First-principles data

Q: What does PET-OMAD-S (machine-learned potential) give for InAg3 [P-6m2]?
A: The S at 298.15 K is 180.80 J/(mol K).

Task: estimate the PET-OMAD-S (machine-learned potential) result for ZrOSe [P4/nmm].
Answer: S at 298.15 K 72.12 J/(mol K)

Task: estimate the r2SCAN result for ZrCaP2 [R-3m].
Answer: S at 298.15 K 105.80 J/(mol K)

Task: estimate the r2SCAN result for TaZrB4 [P6/mmm].
Answer: S at 298.15 K 81.84 J/(mol K)

Q: What does PET-OMAD-S (machine-learned potential) give for AlInO2 [P63/mmc]?
A: The S at 298.15 K is 74.64 J/(mol K).

Q: What does PET-OMAD-S (machine-learned potential) give for hcp strontium (Sr)?
A: The S at 298.15 K is 54.27 J/(mol K).
Experimentally, Sr (Fm-3m) has a standard entropy of 54.4 J/(mol K) (298 K).

Task: estimate the PET-OMAD-S (machine-learned potential) result for AlB2N2P [I-4m2].
Answer: S at 298.15 K 57.132 J/(mol K)

Task: estimate the r2SCAN result for Sr2SeTe [R-3m].
Answer: S at 298.15 K 172.76 J/(mol K)

Task: estimate the PBEsol result for yttrium oxytelluride (Y2O2Te) [I4/mmm].
Answer: S at 298.15 K 137.85 J/(mol K)

Q: What does r2SCAN give for cesium bromide (CsBr) [R3m]?
A: The S at 298.15 K is 116.50 J/(mol K).
As measured, CsBr (cubic, Pm-3m) has a standard entropy of 117 J/(mol K).